Crystal, Symmetry, measured, Method, Remark, Result
Gd₂Co₃Si₅, "Ibam, No. 72", -, r2SCAN meta-GGA, -, D_calc 7.06 g/cm^3
ScWV₄, "F-43m, No. 216", -, r2SCAN meta-GGA, -, "D_calc 7.966 g/cm^3; average nearest-neighbor distance 2.657 Å; lattice parameter along the a axis 7.118 Å; ⟨d_NN⟩ (W site, 16-fold coordination) 2.984 Å"
Rh₅Ge₃, "Pbam, No. 55", "density = 10.6 g/cm³ (experimental, not X-ray)", r2SCAN meta-GGA, -, D_calc 10.72 g/cm^3; energy relative to competing phases 25 meV per atom; cohesion energy 5.33 eV per atom; DOS at E_F 0.61 per eV per atom
amorphous Hf89Mg11 oxide, -, -, r2SCAN+rVV10, a learned potential made the glass, material density 9.162 g/cm^3; E 161.712 GPa; mean cation coordination number 6.378; bond length averaged over all bonds 2.107 Å; E_form -3.673 eV per atom
NiTeO2, P1, -, r2SCAN+U, -, D_calc 5.45 g/cm^3; DFT+SOC formation energy -0.852 eV per atom
Ag2IrF6, P42/mnm, -, r2SCAN meta-GGA, -, D_calc 6.15 g/cm^3
pyrochlore Cd₂Ir₂O₇, -, -, r2SCAN meta-GGA, -, D_calc 9.24 g/cm^3; energy relative to competing phases -68 meV per atom; cohesion energy 4.34 eV per atom; DOS at E_F 0.45 per eV per atom
Ba₈Pt₃P, "R-3m, No. 166", -, r2SCAN meta-GGA, -, D_calc 5.03 g/cm^3; energy relative to competing phases 36 meV per atom; cohesion energy 3.83 eV per atom; DOS at E_F 0.56 per eV per atom
Cu2CoSiO5, P21, -, r2SCAN+U, -, D_calc 4.92 g/cm^3; energy relative to competing phases 167 meV per atom
MgBi2, C2/m, -, r2SCAN+rVV10, -, D_calc 8.55 g/cm^3; energy relative to competing phases 125 meV per atom; cohesion energy 2.35 eV per atom; DOS at E_F 0.40 per eV per atom
La5Au2, C2/c, -, r2SCAN meta-GGA, -, D_calc 7.82 g/cm^3; energy relative to competing phases 24 meV per atom; cohesion energy 4.30 eV per atom; DOS at E_F 1.03 per eV per atom
SrMg₄O₅, "R-3m, No. 166", -, r2SCAN meta-GGA, -, D_calc 4.08 g/cm^3; energy relative to competing phases 227 meV per atom; cohesion energy 5.03 eV per atom
PtI₂, "Im-3m, No. 229", PtI2 (P21/c): density = 7.65 g/cm³; PtI2 (phase not stated): cohesive energy = 2.87 eV per atom (heats of formation), r2SCAN meta-GGA, -, D_calc 6.55 g/cm^3; energy relative to competing phases 99 meV per atom; cohesion energy 2.84 eV per atom
TaVIr₆, "Fm-3m, No. 225", -, r2SCAN meta-GGA, -, D_calc 20.05 g/cm^3; energy relative to competing phases 29 meV per atom; cohesion energy 7.52 eV per atom; DOS at E_F 0.38 per eV per atom
Na2MgSn2S6, C2/m, -, r2SCAN+rVV10, -, D_calc 3.47 g/cm^3; energy relative to competing phases -13 meV per atom; cohesion energy 3.72 eV per atom
BaEu₂PtO₅, "P-4b2, No. 117", -, r2SCAN meta-GGA, -, D_calc 8.98 g/cm^3